Computed values

Formula; Symmetry; Case; Functional; Remark; Result
Hf2ON2; P1; -; DFT-r2SCAN; -; "E above hull 2 meV atom⁻¹; cohesive energy 7.49 eV/atom; theoretical density 10.48 g/cm^3; formation energy with SOC -2.462 eV/atom"
TmMg (111)/CdAs2 (100) stack; -; -; r2SCAN+rVV10 with HSE06 band edges; "this method failed a lab check: a barrier's change between two metals on one substrate; 4f levels left out"; "n-SBH 0.186 eV; p-SBH 0.723 eV"
Hf-V-Ir compound Hf2V3Ir; R-3m; -; PBEsol + spin-orbit coupling; -; "unscreened plasma frequency 3.1 eV; v_F,rms 0.35 ×10⁶ m/s; DOS at E_F summed over both spin channels 0.50 per eV per atom; electron-phonon coupling parameter λ_ep 0.21; transport EPC parameter 0.21; λ_tr-weighted median phonon energy 28 meV"
C20H20N2NiO10; P-1; -; r2SCAN+rVV10; -; magnetic moment 0.0 Bohr magnetons per atom
NaCa4F10; C2/m; -; DFT-r2SCAN; -; energy separation between the spin-up and spin-down valence-band maxima 0.06 eV
Au (110)/SrCuAs (10-10) stack; -; -; r2SCAN+rVV10; this method failed a lab check: work of separation; work of separation W_sep 1.86 J/m^2
Hf-Zr-Co compound HfZr4Co5; P4/mmm; substitutional yttrium impurity at the zirconium site (site 1 of 2), substitution level 1/16; DFT-PBEsol; -; energy of substitution 0.5 eV
silver copper niobium selenide AgCu2NbSe4; P-42m; free carriers (electrons); HSE06 + spin-orbit coupling; -; maximum power factor per unit relaxation time (PF/τ) for Seebeck magnitudes ≥ 100 μV/K at 300 K 5.1 ×10¹⁰ W/(m K² s)
Ti-Cu-Zn compound TiCu2Zn; P4/mmm; -; DFT-r2SCAN; -; magnetic moment 0.2 Bohr magnetons per atom
Ba-Sr-Zn compound BaSrZn4; Immm; -; PET-OMat-S (machine-learned potential); -; E_form -0.2 eV/atom
β-HfNBr; -; absolute temperature 300 K; r2SCAN+rVV10; -; "κ_lat (a axis) 20 W/mK; lattice contribution to the b-axis thermal conductivity 20 W/mK; c-axis lattice thermal conductivity 1.6 W/mK"
ScPd2Au; Pmmn; -; DFT-r2SCAN; -; E_form -0.8 eV/atom